First-principles data

r2SCAN gives K4ZnO3 (P-1, #2) a ΔH_f of -1.39 eV/atom. r2SCAN gives Fe2Co5 (P-1, #2) a ΔH_f of -0.08 eV/atom. r2SCAN predicts that NaLiCuAl4Si2 (I4mm, #107) has a ΔH_f of -0.17 eV/atom. r2SCAN predicts that Ir3Te2Se4 (C2/m) has a ΔH_f of -0.37 eV/atom. r2SCAN predicts that Sr2FeGa3 (P6_3/mmc, #194) has a ΔH_f of -0.28 eV/atom. RPA@r²SCAN predicts that HfMoS2Te2 (P3m1, #156) has a ΔH_f of -0.83 eV/atom. HSE06 predicts that Cd5S4Se (Cm, #8) has a ΔH_f of -0.78 eV/atom. r2SCAN predicts that ZnAl2B2ON4 (P2_1, #4) has a ΔH_f of -1.43 eV/atom. As measured, Li2ZrO3 (C2/c) has a formation enthalpy of -1760.2 kJ/mol (298.15 K). BEEF-vdW gives monoclinic Li2ZrO3 (C2/c) a ΔH_f of -2.77 eV/atom. r2SCAN predicts that Mn9Ir4Pd7 (P4/m, #83) has a ΔH_f of -0.43 eV/atom. r2SCAN gives ScHfGe4 (Amm2, #38) a ΔH_f of -0.55 eV/atom. r2SCAN predicts that Tl(NO3)2 (P1, #1) has a ΔH_f of -0.42 eV/atom. r²SCAN+U predicts that Y3CrO6 (R-3, #148) has a ΔH_f of -3.56 eV/atom. r2SCAN predicts that V6Mn5Ge (Immm, #71) has a ΔH_f of -0.23 eV/atom. r2SCAN gives Cu4Au3Ga4 (P1, #1) a ΔH_f of -0.05 eV/atom. r2SCAN predicts that Sr2Cu4Ga3Ge (P-4m2) has a ΔH_f of -0.31 eV/atom.